DFT results

DFT (r2SCAN) predicts that Nb2Mo2CN3 [P3m1] has a cell volume (8 atoms) of 85.04 Å³.
DFT (r2SCAN) predicts that LaBeBO$_{4}$ [I$\bar{4}$, #82] has a cell volume of 150.9 Å³ and a number of formula units Z of 2.
PET-OMAD-S+D3(BJ) (machine-learned potential) predicts that InBrCl$_{2}$ [P1, #1] has a cell volume (Z = 2) of 212.0 Å³.
PET-OMat-S (machine-learned potential) predicts that ZnTiBr$_{6}$ [R$\bar{3}$, #148] has a cell volume (hexagonal axes, Z = 3) of 663.3 Å³.
r2SCAN+rVV10 gives NaO3 [P21] a cell volume (Z = 2) of 100.4 Å³.
hybrid DFT (HSE06) gives Mg$_{3}$La$_{3}$Cu$_{3}$As$_{2}$P$_{4}$ [Cm, #8] a cell volume (Z = 2) of 639.6 Å³.
DFT (r2SCAN) gives lithium chloride (LiCl) [P6$_{3}$/mmc, #194] a cell volume of 78.51 Å³ and a number of formula units Z of 2.
DFT (r2SCAN) gives ScInN2 [Cm] a cell volume of 238.6 Å³ and a number of formula units Z of 4.